Calculated properties

Cu2MgGeSe4 (space group I-4) was studied in DD-r²SCANH with spin-orbit coupling, where its energy by which the lowest direct gap exceeds the band gap with the DD-r2SCANH functional equals 0.00 eV.
In5As3S3 (space group Pmm2) was studied in DD-r²SCANH with spin-orbit coupling, where its energy by which the lowest direct gap exceeds the band gap with the DD-r2SCANH functional equals 0.00 eV.